Computed values

1. cubic Co$_{7}$Pt (No. 225): r2SCAN unit cell volume (32 atoms) 370.6 Å³, volume per atom 11.58 Å³
2. Mo6Ag (Fmmm): r2SCAN+D3(BJ)-ATM unit cell volume 440.1 Å³, number of atoms in the cell 28, volume per atom 15.72 Å³
3. tetragonal CGeLaSiTa$_{2}$ (No. 99): r2SCAN unit cell volume 107.3 Å³, number of atoms in the cell 6, volume per atom 17.88 Å³
4. tetragonal MnP$_{2}$Sr$_{2}$ (No. 129): r2SCAN unit cell volume 263.9 Å³, number of atoms in the cell 10
5. orthorhombic B$_{2}$Fe$_{3}$Pd (No. 42): PBEsol unit cell volume (24 atoms) 228.7 Å³
6. monoclinic Ba$_{2}$NiRuTe$_{6}$ (No. 5): r2SCAN unit cell volume (160 atoms) 5075 Å³
7. tetragonal Co$_{2}$Sc$_{3}$Zn (No. 123): HSE06 unit cell volume 103.8 Å³, number of atoms in the cell 6, volume per atom 17.30 Å³
8. Sn2C3Si3 (R3m): r2SCAN unit cell volume (hexagonal axes, 24 atoms) 405.7 Å³
9. cubic Li$_{3}$Rh (No. 225): r2SCAN unit cell volume 213.4 Å³, number of atoms in the cell 16
10. cubic CaO$_{3}$Zr: PBEsol unit cell volume (Z = 1) 68.82 Å³, volume per atom 13.76 Å³
11. Ta3Tl (P4/mmm): PBEsol unit cell volume (Z = 1) 74.43 Å³
12. monoclinic CrF$_{2}$ (No. 14): SevenNet-0+D3(BJ) (machine-learned potential) (remark: doubtful: it relaxed to a cell whose proportions differ from the given one's by over 8%) unit cell volume (6 atoms) 77.68 Å³
13. hexagonal SSeW (No. 187): GFN1-xTB (tight binding) unit cell volume (12 atoms) 214.9 Å³
14. monoclinic Co$_{2}$Sc$_{4}$Sn$_{5}$ (No. 12): PBEsol unit cell volume 447.2 Å³, number of formula units Z 2
15. trigonal CdSeTe$_{2}$Zn$_{2}$ (No. 156): Stillinger-Weber (force field) unit cell volume (Z = 1) 168.2 Å³
16. monoclinic Co$_{2}$La$_{4}$Mg$_{5}$ (No. 10): r2SCAN unit cell volume 296.8 Å³, number of atoms in the cell 11